Computed values

GaO₄P (space group #82); GGA-PBEsol; unit cell volume: 180.8 Å³; number of formula units Z: 2
cubic Laves phase Al₂Lu; r²SCAN; unit cell volume (24 atoms): 457.7 Å³
HfSe₄Ta (space group #12); DFT-LDA; unit cell volume: 263.7 Å³; number of formula units Z: 2; volume per atom: 21.98 Å³
PbAl2Si2O8 (space group C2/c); r²SCAN; unit cell volume (104 atoms): 1435 Å³; volume per atom: 13.80 Å³